Calculated properties

compound  symmetry  case  functional  directionally averaged lattice thermal conductivity κL at 300 K from the r2SCAN phonon BTE [W/mK]  r2SCAN phonon thermal conductivity κph in the direction of poorest heat conduction at 300 K [W/mK]  anisotropy factor κ_lat(max)/κ_lat(min) at T = 300 K from the BTE with the r2SCAN meta-GGA  average phonon linewidth-to-frequency ratio at 300 K from the Boltzmann transport equation with r2SCAN [%]  fraction of the phonon thermal conductivity carried by interband tunneling at 300 K (r2SCAN BTE) [%]
rhombohedral CaGe(BO3)2  R-3, no. 148  temperature: 300  Boltzmann equation in r2SCAN  13.26  8.70  1.80  1.09  2.17